First-principles data

With HSE06, we obtain for ZnK2GeS4 [I-42m, tetragonal] a calculated VBM–CBM gap of 3.8 eV.
With r²SCAN+rVV10, we obtain for Ga4Pt3Cs [R-3m, rhombohedral] a calculated VBM–CBM gap of 0.0 eV.
With r2SCAN, we obtain for antiperovskite Ni3MgC an optical dielectric constant (real part, 633 nm) of -0.22 and an ε2 at 633 nm of 16.
With PBEsol, we obtain for Cd2HgSeTe2 [P3m1] a G_Hill of 13.75 GPa, a Young's modulus (Voigt–Reuss–Hill average) of 37.36 GPa, an elastic tensor component C11 of 66.69 GPa, an elastic tensor component C12 of 35.40 GPa, an elastic tensor component C13 of 30.30 GPa and an elastic tensor component C33 of 70.44 GPa.
Calculations on AgCuHgSiS4 [I-4] with r2SCAN yield an elastic stiffness C16 of -0.9 GPa.
With r²SCAN+U, we obtain for Cs2TlFeO4 [I-4] a mh (∥ ab) of 11 m₀ and a hole mass parallel to the c-axis of 17 m₀.
Calculations on ScHfRe3Al [P-3m1] with r2SCAN yield a calculated density of 13.20 g/cm^3, a ΔE vs. competing phases of -5 meV/atom, a crystal binding energy relative to isolated atoms of 6.60 eV/atom and a D(EF) of 0.46 per eV per atom.
With LDA, we obtain for SnBi2PbO6 [R3, rhombohedral] (remark: doubtful: the cell is unstable against strain in DFT) an elastic tensor component C44 of 29.81 GPa, a Poisson's ratio (Voigt–Reuss–Hill average) of 0.427, a polycrystalline P-wave velocity of 3.481 km s⁻¹, a vt (polycrystal) of 1.242 km s⁻¹ and an elastic-constant Debye temperature TD of 169.3 K.
With r²SCAN+rVV10, we obtain for C16H28CuN4O14 [P-1] a cell volume per atom of 8 A^3/atom.
Calculations on RuLaLiH6 [P3m1, trigonal] with r2SCAN yield a calculated VBM–CBM gap of 1.4 eV.
With r²SCAN+rVV10, we obtain for MgMoN2(10-14) on top of MgO(100), lattice match 2 an interfacial work of separation of 1.48 J m-2, a minimum interfacial distance of 2.12 Å and an interfacial dipole of 1.04 eV.
With r2SCAN, we obtain for AuAgCaSi2 [I-4m2, tetragonal] an elastic stiffness C11 of 159 GPa, an elastic stiffness C12 of 43.2 GPa, an elastic stiffness C13 of 72.5 GPa, an elastic stiffness C33 of 172 GPa, an elastic stiffness C44 of 49.7 GPa and an elastic stiffness C66 of 29.7 GPa.
With HSE06 + SOC, we obtain for electron carriers in Sr2P2S6 [P2_1/c, monoclinic] a maximum power factor per unit relaxation time (PF/τ) for Seebeck magnitudes ≥ 100 μV/K at room temperature of 10 ×10¹⁰ W/(m K² s).
With derived from HSE06 and from an estimate of the branch point (r²SCAN+rVV10), we obtain for SrCdSbF [P4/nmm] a shifted BPE referenced to the top of the valence band of -0.29 eV.
With r2SCAN, we obtain for Gd2Si2O7 [C2/m, monoclinic] (T = 300 K) a lattice thermal conductivity κL of an individual 100 nm crystallite along the a axis of 5.8 W/m·K, a b-axis κph within one 100 nm crystallite of 2.8 W/m·K and a c-axis κph within one 100 nm crystallite of 4.0 W/m·K.
Calculations on Ag6OF4 [Cc, monoclinic] with r2SCAN yield an enthalpy of formation of -0.8 eV/atom.
Calculations on electrons in BaSi2B2O8 [Pnma] with HSE06 + SOC yield a 900 K Seebeck coefficient when doped to 1e+18 carriers per cubic centimeter of -553 μV/K, a 900 K Seebeck coefficient when doped to 1e+19 carriers per cubic centimeter of -356 μV/K and a 900 K Seebeck coefficient when doped to 1e+20 carriers per cubic centimeter of -171 μV/K.
Calculations on PtSe4 [P2_1/c, monoclinic] (T = 300 K) with r²SCAN+rVV10 yield a frequency at 50% cumulative lattice thermal conductivity for 100 nm grains of 46 1/cm and a frequency at 90% cumulative lattice thermal conductivity for 100 nm grains of 122 1/cm.
Calculations on Hg2CdS3 [C2] (wavelength: 193) with HSE06 with independent particles, at long wavelengths yield a static refractive index (HSE06, independent-particle approximation) of 2.39 and a static birefringence Δn (HSE06, IPA) of 0.256.
With r2SCAN, we obtain for PtNi6B3 [P2_1/m, monoclinic] an optical dielectric constant (real part, 633 nm) of -4.6 and an ε2 at 633 nm of 20.
With r²SCAN+U+rVV10, we obtain for MoBr2Cl [Pmmn, orthorhombic] an electron effective mass of 1.70 m₀.
Calculations on a (111) slab of UP2S7 [Fddd, orthorhombic] (terminated by 2 S over S) with r²SCAN+rVV10 yield a surface energy of 0.4 J m-2.
With r²SCAN + SOC, we obtain for MoWMg2N4 [P-6m2, hexagonal] a spin splitting of the valence band of 0.00 meV and a magnitude of the conduction-band spin splitting of 1 meV.
With r²SCAN + SOC, we obtain for GaCrTi3Se8 [R3m] a MCA constant of 0.0045 MJ/m³ and a MCA energy of 0.0020 meV per magnetic atom.
Calculations on Pd2Mg2Sc3 [C2/m, monoclinic] with r2SCAN yield an intensity reflection coefficient at 450 nm of 48 %, an intensity reflection coefficient at 550 nm of 55 %, an intensity reflection coefficient at 633 nm of 57 % and an intensity reflection coefficient at 650 nm of 56 %.
With r²SCAN+rVV10, we obtain for C16H16N2O [P2_1, monoclinic] an electric field gradient Vzz at O of -13.5 ×10²¹ V/m², an O-site field-gradient asymmetry parameter of 0.47, an absolute value of eQV_zz/h at the oxygen nucleus of 8.34 MHz and a highest pure quadrupole resonance frequency of oxygen of 2.40 MHz.
With r2SCAN, we obtain for Y7LaO12 [C2/c, monoclinic] (T = 600 K) a cubic-to-harmonic force ratio in percent at classical thermal displacements of 20, a percent 4-phonon contribution to τ⁻¹ of heat-carrying phonons of 5 and a percentage contribution of tunneling to thermal conductivity of 20.
Calculations on Al4V2Ti [I4/mmm, tetragonal] with r2SCAN yield an imaginary part of the dielectric constant due to interband transitions at 0.5 eV of 72, an imaginary part of the dielectric constant due to interband transitions at 0.75 eV of 52, an imaginary part of the dielectric constant due to interband transitions at 1 eV of 37, an imaginary part of the dielectric constant due to interband transitions at 1.25 eV of 29, an imaginary part of the dielectric constant due to interband transitions at 1.5 eV of 24 and an imaginary part of the dielectric constant due to interband transitions at 2 eV of 20.
With r²SCAN+rVV10 shifted to the HSE06 gap, we obtain for AgBiSe2 [Fdd2] a long-wavelength index of refraction of 4.60, an electronic contribution to the dielectric constant of 21.1, a real refractive index (589 nm) of 5.05, a zero-frequency electronic birefringence Δn(0) of 0.650, a birefringence at a wavelength of 589 nm of 0.350 and a direct absorption onset at α = 1 μm⁻¹ of 0.89 eV.
With r2SCAN, we obtain for cubic perovskite NbBaO3 [Pm-3m, cubic] a minimum plasma energy over polarizations of 4.67 eV, an Ep,mid/Ep,max of the three principal plasma energies of 1, an integrated solar absorptance A_sol of an optically flat surface of 38 %, a luminous transmittance in daylight (10 nm film) of 97 %, a −Re(ε)/Im(ε) at a wavelength of 633 nm of 3.26 and a reflectance at 633 nm of 74 %.
With r2SCAN, we obtain for BaPtZn2Sn [I4mm] a dNN(Pt–Zn) of 2.60 Å, a dNN(Pt–Sn) of 2.68 Å and a dNN(Ba–Zn) of 3.46 Å.
Calculations on Ti3Cr2O8 [C2/m, monoclinic] (in the unit cell of Cu2Ti3O8) with r2SCAN yield a calculated VBM–CBM gap of 0.0 eV.